Ba5Ga6 intermetallic in P-6m2 by r²SCAN → formation enthalpy -0.5 eV/atom
YPd8Pt4 in I4/mmm by r²SCAN → formation enthalpy -0.3 eV/atom
Pd3Pt3NiSn intermetallic in Amm2 by LAK (remark: doubtful: it includes the strain energy of another functional's geometry) → formation enthalpy -0.1 eV/atom
rhombohedral BiI3 by r2SCANh → formation enthalpy -0.5 eV/atom; vs expt.: formation enthalpy -151 kJ/mol, or -0.391 eV/atom (298 K)
Zn3Ga2Se6 (zinc gallium selenide) in C2 by r2SCAN+rVV10 → formation enthalpy -0.8 eV/atom
Pt2Cu3Ga intermetallic in C2/c by r²SCAN → formation enthalpy -0.3 eV/atom
δ-Er2S3 in P21/m by HSE06+D3 → formation enthalpy -2.4 eV/atom
Ca7Ag16BSe16 in Cm by r2SCANh → formation enthalpy -0.9 eV/atom
La4CuSi3 (lanthanum copper silicide) in Pmm2 by r²SCAN → formation enthalpy -0.6 eV/atom
Tl2In intermetallic in I4/mmm by optB86b-vdW → formation enthalpy 0.0 eV/atom
MnPd3Au4 intermetallic in Immm by r²SCAN → formation enthalpy -0.3 eV/atom
Cu2GeTe2Se in Imm2 by r²SCAN → formation enthalpy -0.2 eV/atom